Calculated properties

According to r²SCAN+rVV10, triclinic C₈H₉BrOS (space group P1̄, #2) has a shear modulus μ of 5.5 GPa, a Young modulus of 14.3 GPa, a Poisson's ratio of 0.30, a density of 1.92 g/cm^3, a hydrostatic bulk modulus of 11.6 GPa and a universal elastic anisotropy (AU) of 2.5.
At the r2SCAN level, tetragonal Sc₃P₂Se (space group I4/mmm, #139) shows an interband part of Im ε(ω) at a photon energy of 0.5 eV of 3.5, an interband part of Im ε(ω) at a photon energy of 0.75 eV of 1.5, an interband part of Im ε(ω) at a photon energy of 1 eV of 0.91, an interband part of Im ε(ω) at a photon energy of 1.25 eV of 3.1, an interband part of Im ε(ω) at a photon energy of 1.5 eV of 5.5 and an interband part of Im ε(ω) at a photon energy of 2 eV of 7.7.
According to HSE06, trigonal MnMgTeO₆ (space group P312, #149) has an electronic contribution to the dielectric constant of 4.28, a refr. index of 2.07, a birefringence Δn of 0.395, a sub-bandgap reflectance of 0.121 and an electronic contribution to the polarizability of 12.1 Å³ per formula unit.
At the r2SCAN level, orthorhombic MgLi₂H₄ (space group Pbam, #55) shows a first-step weight loss due to H₂ release of 4.78 %.
At the PBEsol level, cubic GaSn₄S₈ (space group F4̄3m, #216) shows a compression modulus of 47 GPa.
According to r²SCAN+rVV10, the (110) surface of Pt3Ni (space group Pmmm) (4.4 Å film) (remark: doubtful: it includes the strain energy of another functional's geometry) has a specific surface energy of 2.11 J/m2.
At the r²SCAN+rVV10 with HSE06 band edges level, a Sr-on-Ag substitution (Sr_Ag) in monoclinic AgLaCaTe₃ (space group P2₁/m, #11) (in the growth that favours it most) shows a formation energy (EF = Eg/2) of 2.57 eV.
According to r²SCAN+rVV10, monoclinic MoSnSe₄ (space group C2/m, #12) (remark: doubtful: two programs disagree under rev-vdW-DF2) has a lattice constant b of 3.583 Å and a length of lattice vector c of 6.751 Å.